DFT results

When Al_Si in GeN4SiZn2 (I-4, no. 82) is calculated with r2SCAN with HSE06 band edges, the transition level above valence band (0/-1) is 0.63 eV and the transition level below conduction band (0/-1) is 3.38 eV.
When H_i in B2S4Sr (P21/c, no. 14) is calculated with HSE06 hybrid DFT, the transition level above valence band (+1/-1) is 1.45 eV and the transition level below conduction band (+1/-1) is 2.37 eV.
We ran HSE06 hybrid DFT on V_N in antiperovskite BiMg3N (remark: further charges may be stable) and found that its transition level above valence band (+2/+1) is 0.04 eV, its transition level below conduction band (+2/+1) is 1.23 eV, its transition level above valence band (+1/0) is 1.26 eV and its transition level below conduction band (+1/0) is 0.00 eV.
When V_As in ordered GaSb0.125As0.875 (F-43m, no. 216) (Wyckoff position 24g (0.0, 0.25, 0.25)) is calculated with DD-RSH-CAM (remark: further charges may be stable), the transition level above valence band (+1/0) is 1.02 eV and the transition level below conduction band (+1/0) is 0.00 eV.
We ran r2SCAN with HSE06 band edges on V_Nb in InNbO4 (C2/m, no. 12) and found that its transition level above valence band (0/-1) is 2.04 eV, its transition level below conduction band (0/-1) is 3.02 eV, its transition level above valence band (-1/-2) is 2.56 eV, its transition level below conduction band (-1/-2) is 2.49 eV, its transition level above valence band (-2/-3) is 2.89 eV and its transition level below conduction band (-2/-3) is 2.16 eV.
We ran r2SCAN with HSE06 band edges on V_Si in Ag2HgS4Si (Pmn21, no. 31) (remark: further charges may be stable) and found that its transition level above valence band (-3/-4) is 1.59 eV and its transition level below conduction band (-3/-4) is 0.06 eV.
When Nb_Ti in baddeleyite-type O2Ti (P21/c, no. 14) is calculated with HSE06 hybrid DFT (remark: further charges may be stable), the transition level above valence band (+1/0) is 3.49 eV and the transition level below conduction band (+1/0) is 0.35 eV. As measured, O2Ti (phase not stated) has a defect level below the conduction band of 0.2 eV (for Nb, donor, impurity ionisation energy) and a defect level below the conduction band of 0.05 eV (for Nb, donor, approximate ionization energy).
We ran HSE06 hybrid DFT on Ir_Si in a-SiO2 (⟨…⟩ over sites) (remark: this method failed its lab check; a learned potential made the glass; HSE06 spreads holes too much in silica) and found that its transition level above valence band (+1/0) is 1.81 eV, its transition level below conduction band (+1/0) is 5.68 eV, its transition level above valence band (0/-1) is 4.32 eV, its transition level below conduction band (0/-1) is 3.18 eV, its transition level above valence band (-1/-2) is 6.36 eV and its transition level below conduction band (-1/-2) is 1.13 eV.